DFT results

non-crystalline silicon-oxygen (33.3 at.% Si and 66.7 at.% O), V_O, mean over sites | HSE06 (remark: this method missed its lab check; a learned potential made the glass; HSE06 spreads holes too much in silica) | vertical trap level above the valence band edge for q = +2 → +1: 5.77 eV | vertical charge transition level below the CBM, charge +2 to +1: 1.72 eV | vertical trap level above the valence band edge for q = +1 → 0: 5.18 eV | vertical charge transition level below the CBM, charge +1 to 0: 2.31 eV | vertical trap level above the valence band edge for q = -1 → 0: 5.34 eV | vertical charge transition level below the CBM, charge -1 to 0: 2.15 eV
YCuO3 (Pnma, No. 62) | r²SCAN | square root of the a-axis mean-square displacement of Y at 298 K: 0.067 Å | b-axis RMS displacement of Y at 298 K: 0.064 Å | r.m.s. amplitude of thermal vibration of Y along the c-axis at T = 298 K: 0.070 Å | square root of the a-axis mean-square displacement of Cu at 298 K: 0.077 Å | b-axis RMS displacement of Cu at 298 K: 0.059 Å | r.m.s. amplitude of thermal vibration of Cu along the c-axis at T = 298 K: 0.063 Å
C11H12NO5P (P21, No. 4) | r²SCAN+rVV10 | calculated bandgap: 3.47 eV
InAl4Sb5 (Imm2, No. 44), Si_Al, site 4d at 0 0.4 1.0 | r²SCAN+rVV10 with HSE06 band edges | zero-phonon line (ZPL) for hole capture at q = 0: 1.29 eV | Franck–Condon shift for hole capture at charge 0: 0.09 eV | emission maximum assuming radiative hole capture by a center of charge 0: 1.20 eV | emission FWHM at 300 K for hole capture in charge state 0: 0.16 eV
ZrTi2O6 (P1, No. 1) | r²SCAN+U | enthalpy of formation: -3.45 eV per atom
TiTaO4 (Pc, No. 7) | r²SCAN+U | fully spin-polarised energy range at the top of the valence band: 2.75 eV | opposite-spin conduction band edge above the CBM: 0.35 eV
Cu3AgTiTe4 (I222, No. 23), -2.4% biaxial strain in the (001) plane, other dimensions held | ωB97X | calculated bandgap: 5.36 eV
Sc8BiSb5 (I-4, No. 82) | r²SCAN | plasma frequency ωp: 0.99 eV | RMS Fermi velocity: 1.87 ×10⁵ m/s | ρλ: 100 ×10⁻¹⁶ Ω m² | ħω_p,min: 0.99 eV | ωp,max: 1.00 eV | resistivity scaling figure of merit ρλ for the best axis: 99.1 ×10⁻¹⁶ Ω m²